Pb4SnSe3Te2 [I4mm] / PET-OMAD-S (machine-learned potential) / conventional cell volume (Z = 2): 602.9 Å³
MgZn2O3 [Imm2] / LDA / unit cell volume (Z = 2): 137.3 Å³
Na$_{2}$NiO$_{2}$ [Cmc2$_{1}$] / r²SCAN+U / unit cell volume: 232.2 Å³ / number of atoms in the cell: 20 / volume per atom: 11.61 Å³
CaP$_{2}$O$_{4}$F$_{4}$ [C2/c] / r²SCAN+rVV10 / unit cell volume: 477.8 Å³ / number of formula units Z: 4
CaLa$_{2}$O$_{2}$ [I4/mmm] / PBEsol / volume of the unit cell (10 atoms): 293.9 Å³
Ca$_{2}$ScNbO$_{6}$ [P4/mmm] / PBEsol / conventional cell volume: 127.4 Å³ / number of atoms in the cell: 10
Ba2GaO3Cl [P4/nmm] / r²SCAN+rVV10 / volume of the unit cell (Z = 2): 244.1 Å³
SrZnO2 [Pnma] / rigid-ion Morse (force field) / cell volume: 222.8 Å³ / number of formula units Z: 4 / volume per atom: 13.93 Å³
In$_{3}$AlF$_{6}$ [Fm$\bar{3}$m] / r²SCAN / cell volume: 678.0 Å³ / number of formula units Z: 4
ZrNi5 [P6/mmm] / r²SCAN / unit cell volume: 74.94 Å³ / number of atoms in the cell: 6 / volume per atom: 12.49 Å³
RbAgSe [P$\bar{6}$m2] / r²SCAN+rVV10 / cell volume V: 87.00 Å³ / number of formula units Z: 1
Mo(PO$_{4}$)F [C2/m] / r²SCAN+U / volume of the unit cell (Z = 4): 366.5 Å³
Hf$_{2}$N$_{2}$Se [P6$_{3}$/mmc] / r²SCAN+rVV10 / conventional cell volume: 148.0 Å³ / number of formula units Z: 2
Rb$_{3}$NaAu$_{2}$Bi$_{2}$ [Pm] / PET-MAD-S 1.6 (machine-learned potential) / volume of the unit cell (8 atoms): 290.2 Å³
HfZrNbN$_{3}$ [P3m1] / PET-OMat-S (machine-learned potential) / unit cell volume (Z = 1): 69.67 Å³ / volume per atom: 11.61 Å³
Nb$_{2}$Pt [I4/mcm] / PET-MAD-S 1.6 (machine-learned potential) / volume of the conventional unit cell: 212.7 Å³ / number of atoms in the cell: 12
hcp Au [P6$_{3}$/mmc] / PBEsol / unit cell volume (2 atoms): 34.63 Å³
Ti$_{2}$TeO$_{6}$ [Pbcn] / HSE06 / unit cell volume: 421.6 Å³ / number of formula units Z: 4
rutile WO$_{2}$ [P4$_{2}$/mnm] / PET-OMAD-S (machine-learned potential) / cell volume: 65.87 Å³ / number of formula units Z: 2
CdAlGaS$_{4}$ [I$\bar{4}$] / LDA / conventional cell volume: 297.5 Å³ / number of formula units Z: 2 / volume per atom: 21.25 Å³
ZnO [P4$_{2}$/mnm] / r²SCAN+D3(BJ) / unit cell volume (Z = 4): 97.74 Å³
Ti$_{2}$TaGa$_{2}$C$_{2}$ [P$\bar{3}$m1] / r²SCAN / unit cell volume (Z = 1): 96.81 Å³ / volume per atom: 13.83 Å³
Sc$_{3}$Hf$_{5}$N$_{8}$ [R$\bar{3}$m] / r²SCAN / unit-cell volume (hexagonal axes): 549.6 Å³ / number of atoms in the cell: 48
Ti$_{5}$Mo [P4/mmm] / PET-OMat-S (machine-learned potential) / unit cell volume: 101.9 Å³ / number of atoms in the cell: 6
Ba$_{6}$TiO$_{8}$ [Fm$\bar{3}$m] / PBEsol / unit cell volume: 1175 Å³ / number of formula units Z: 4
KGeCl$_{3}$ [R3c] / r²SCAN+rVV10 / unit cell volume (hexagonal axes): 858.9 Å³ / number of atoms in the cell: 30
HfTiZr2O2 [Pm] / PBEsol / volume of the unit cell: 87.74 Å³ / number of formula units Z: 1 / volume per atom: 14.62 Å³
ordered AlAs$_{0.25}$P$_{0.75}$ [Cm] / PET-OMat-S (machine-learned potential) / conventional cell volume: 344.0 Å³ / number of atoms in the cell: 16 / volume per atom: 21.50 Å³
Nb$_{3}$WO$_{6}$ [R3] / PET-OMAD-S (machine-learned potential) / volume of the conventional unit cell (hexagonal axes, 30 atoms): 333.7 Å³
ordered In$_{0.25}$Ga$_{0.75}$As [Pm] / HSE06 / cell volume V: 194.2 Å³ / number of atoms in the cell: 8
Sc$_{4}$MgSi$_{2}$ [Pbcm] / r²SCAN / unit cell volume (Z = 8): 1162 Å³ / volume per atom: 20.75 Å³
MgHg$_{2}$SSe$_{2}$ [P3m1] / PET-OMat-S (machine-learned potential) / unit cell volume (Z = 1): 134.9 Å³ / volume per atom: 22.48 Å³